DFT results

According to r²SCAN with HSE06 band edges, interstitial H in La2Zr2O7 [Fd-3m] (in the growth that favours it most) (remark: further charges may be stable) has a midgap formation energy of 0.84 eV.
According to r2SCAN, RuPuSb [P-62m] has a V_zz at the Sb nucleus of 8.00 ×10²¹ V/m², a quadrupole asymmetry parameter for antimony of 0.18, a magnitude of e²qQ/h at the Sb site of 105 MHz and a highest pure quadrupole resonance frequency of antimony of 31.3 MHz.
At the r²SCAN+rVV10 level, RbEuS2 [R-3m] shows a shear modulus G of 23.6 GPa, a Young's modulus of elasticity of 59.3 GPa, a ν of 0.26, a density of 4.39 g/cc, an incompressibility K of 41.1 GPa and a universal elastic anisotropy index of 0.70.
According to r²SCAN+rVV10 with HSE06 band edges, an aluminum dopant on a magnesium site in SnGa2MgAs4 [I-42m] has an E(+1/0) - E_VBM of 1.16 eV and an E_CBM - E(+1/0) of 0.01 eV.
According to r2SCAN, Sm3NaSiS7 [P63] (remark: 4f levels left out) has a dE_g/dP of -22.4 meV/GPa, a calculated hydrostatic deformation potential of the gap (dE_g/dlnV) of 1.59 eV, a calculated dE_g^dir/d ln V of 1.10 eV and an incompressibility K of 71.3 GPa.
According to HSE06, BaYbF4 [I41/amd] has a calculated E_g^dir of 2.16 eV.
According to HSE06, an interstitial hydrogen atom in BiTlTe2 [R-3m] (remark: further charges may be stable) has an E(+1/-1) - E_VBM of 0.60 eV and an E_CBM - E(+1/-1) of 0.07 eV.
At the phonons at Γ and the response to a field (r²SCAN+rVV10) level, ZnCdBaSb2 [Pnma] (temperature: 600, bands: hse06, carriers: electrons, doping: 19) shows a static permittivity entered in the AMSET transport calculation of 26.5 and an effective polar optical phonon energy of 14 meV.
At the r²SCAN+U level, FeSr2GeO6 [Fm-3m] shows a 3d orbital population per Fe atom (occupied states) of 5.6, a DOS-weighted average of E − E_F over occupied Fe 3d states of -5.84 eV, a 4s orbital population per Ge atom (occupied states) of 0.6, a DOS-weighted average of E − E_F over occupied Ge 4s states of -8.09 eV, a 4p orbital population per Ge atom (occupied states) of 0.9 and a DOS-weighted average of E − E_F over occupied Ge 4p states of -4.92 eV.
At the r2SCAN level, CuLaBaO4 [I4mm] ((001) plane strained biaxially by +3%, remaining dimensions unchanged) (remark: doubtful: two programs disagree under PBEsol) shows a first-shell Cu bond distance (max.) of 2.290 Å.
According to r2SCAN, Mo2YLaN6 [Pbca] has a V/N of 15.5 Å3/atom.
At the r²SCAN+rVV10 level, PuHIBr [R3m] shows an electron band mass of 15.00 m0.